Simulation summary

Within GGA-PBEsol, tetragonal ZnCaSi$_2$N$_4$ (I$\bar{4}$) is found to have a unit cell volume (Z = 2) of 179.2 Å³.
Within r²SCAN+rVV10, Ag2PaF7 (C2/c) is found to have a unit cell volume of 525.6 Å³ and a number of formula units Z of 4.
Within LDA, orthorhombic AgPdSrBa (Amm2) is found to have a unit cell volume of 228.2 Å³, a number of atoms in the cell of 8 and a volume per atom of 28.52 Å³.
Within r²SCAN, Ge2Bi2S5 (Cm) is found to have a unit cell volume of 457.6 Å³ and a number of atoms in the cell of 18.
Within GGA-PBE, orthorhombic Li$_3$AsO$_4$ (Pmn2$_1$) is found to have a unit cell volume of 173.5 Å³, a number of atoms in the cell of 16 and a volume per atom of 10.84 Å³.
tetragonal AgCa$_2$ (I4/mmm) was studied in LDA, where its unit cell volume (6 atoms) equals 167.2 Å³.
Within GGA-PBEsol, fcc Pd is found to have a unit cell volume of 58.41 Å³, a number of atoms in the cell of 4 and a volume per atom of 14.60 Å³.
Y2Rh9B6 (P6/mmm) was studied in r²SCAN, where its unit cell volume equals 228.8 Å³ and its number of formula units Z equals 1.
Within LDA, rhombohedral ordered ReSTe$_{0.75}$Se$_{0.25}$ (R3m) is found to have a unit cell volume (hexagonal axes) of 723.1 Å³ and a number of atoms in the cell of 36.
ε-Ti$_2$N (P4$_2$/mnm) was studied in SevenNet-l3i5 (machine-learned potential), where its unit cell volume equals 74.69 Å³, its number of formula units Z equals 2 and its volume per atom equals 12.45 Å³.
Within HSE, kesterite-type SnZnCu$_2$Se$_4$ is found to have a unit cell volume (16 atoms) of 375.7 Å³.
rhombohedral V$_2$Li$_2$O$_3$Te$_3$ (R3) was studied in GGA-PBEsol, where its unit cell volume (hexagonal axes, Z = 3) equals 526.8 Å³ and its volume per atom equals 17.56 Å³.
Within r²SCAN+rVV10, orthorhombic BeZnTe$_2$ (Pna2$_1$) is found to have a unit cell volume of 403.0 Å³ and a number of atoms in the cell of 16.
orthorhombic Al$_2$GaN$_3$ (Cmc2$_1$) was studied in GGA-PBEsol, where its unit cell volume (24 atoms) equals 258.3 Å³ and its volume per atom equals 10.76 Å³.
Within r²SCAN, Hf3C2O2 (R-3m) is found to have a unit cell volume (hexagonal axes) of 282.0 Å³ and a number of formula units Z of 3.
hexagonal Ca$_3$SbBO$_3$ (P6$_3$/mmc) was studied in r²SCAN+rVV10, where its unit cell volume (16 atoms) equals 288.3 Å³.
Within r²SCAN, tetragonal Au$_3$K$_2$Cs (P4/mmm) is found to have a unit cell volume of 197.0 Å³ and a number of formula units Z of 1.
hexagonal Pt$_6$GeSi$_2$ (P$\bar{6}$) was studied in r²SCAN, where its unit cell volume equals 133.8 Å³, its number of atoms in the cell equals 9 and its volume per atom equals 14.86 Å³.
Within r²SCAN, rhombohedral MgB$_9$N (R$\bar{3}$m) is found to have a unit cell volume (hexagonal axes) of 519.4 Å³ and a number of atoms in the cell of 66.
orthorhombic Pt$_8$Ti$_2$Ge (Immm) was studied in r²SCAN, where its unit cell volume (22 atoms) equals 341.7 Å³ and its volume per atom equals 15.53 Å³.
Within PET-OMat-S (machine-learned potential), tetragonal ZrLaN$_2$ (P4/mmm) is found to have a unit cell volume of 61.00 Å³ and a number of formula units Z of 1.
Within r²SCAN+U, RbFeO2 (Pbca) is found to have a unit cell volume of 1078 Å³ and a number of formula units Z of 16.
FeB-type ZrGe was studied in r²SCAN, where its unit cell volume equals 150.4 Å³, its number of formula units Z equals 4 and its volume per atom equals 18.80 Å³.
Within GGA-PBE, Ge2N2O (Cmc21) is found to have a unit cell volume (Z = 4) of 287.4 Å³ and a volume per atom of 14.37 Å³.
Within GGA-PBEsol, monoclinic ScLaGe$_2$O$_7$ (C2) is found to have a unit cell volume of 299.5 Å³ and a number of atoms in the cell of 22.
Within r²SCAN, hexagonal Ho$_5$Si$_3$C (P6$_3$/mcm) is found to have a unit cell volume of 388.6 Å³ and a number of formula units Z of 2.
PtAgCu (P3m1) was studied in LDA, where its unit cell volume (3 atoms) equals 41.86 Å³.
orthorhombic Pt$_{10}$TiTa (Pmmm) was studied in GGA-PBEsol, where its unit cell volume (12 atoms) equals 181.1 Å³.
monoclinic Cu$_2$Rb$_3$Ge$_2$Cl$_{13}$ (Cm) was studied in r²SCAN+rVV10, where its unit cell volume equals 989.2 Å³, its number of atoms in the cell equals 40 and its volume per atom equals 24.73 Å³.
Within r²SCAN, monoclinic SnPb$_3$Se$_4$ (C2/m) is found to have a unit cell volume (Z = 2) of 462.9 Å³.
MgP2 (I4122) was studied in SCAN, where its unit cell volume (Z = 4) equals 257.6 Å³ and its volume per atom equals 21.47 Å³.
Within PET-OMAD-S (machine-learned potential), cubic Na$_4$I$_3$F (Pm$\bar{3}$m) is found to have a unit cell volume of 234.2 Å³, a number of atoms in the cell of 8 and a volume per atom of 29.27 Å³.